Computed values

formula	symmetry	method	formation energy [eV/atom]
Cu2SiSeS2	Cc	SOGGA	-0.4
LuHfPbC	P63mc, #186	PBEsol	-0.7
Ba6Ru3O12Cl2	P-3m1	r2SCAN	-2.3
alpha-cuprous thiocyanate	-	r²SCAN+rVV10	0.1